Simulation summary

1. CdLi<sub>2</sub>MgSb<sub>2</sub> (space group P-4m2, tetragonal): DFT-PBEsol volume of the conventional unit cell (6 atoms) 144.8 Å³, volume per atom 24.13 Å³
2. Y3AlO6 (space group Cm): DFT-PBEsol volume of the conventional unit cell 277.8 Å³, number of formula units Z 2, volume per atom 13.89 Å³
3. C<sub>3</sub>Ti<sub>2</sub>Zr<sub>2</sub> (space group C2/m, monoclinic): DFT-PBEsol volume of the conventional unit cell 183.2 Å³, number of formula units Z 2
4. C<sub>4</sub>Hf<sub>2</sub>MoZr (space group C2/m, monoclinic): DFT-PBE volume of the conventional unit cell 192.7 Å³, number of atoms in the cell 16
5. MnSb<sub>2</sub>Se<sub>5</sub> (space group P2<sub>1</sub>/m, monoclinic): HSE06+D3 volume of the conventional unit cell 400.2 Å³, number of formula units Z 2
6. AuGa<sub>2</sub>Tb (space group Cmcm, orthorhombic): DFT-r2SCAN volume of the conventional unit cell (16 atoms) 305.0 Å³, volume per atom 19.06 Å³
7. Ag<sub>2</sub>CdS<sub>4</sub>Sn (space group Ama2, orthorhombic): SevenNet-l3i5 (machine-learned potential) volume of the conventional unit cell 812.9 Å³, number of atoms in the cell 32
8. H<sub>5</sub>K<sub>2</sub>N (space group Cm, monoclinic): DFT (LDA) volume of the conventional unit cell 223.0 Å³, number of formula units Z 2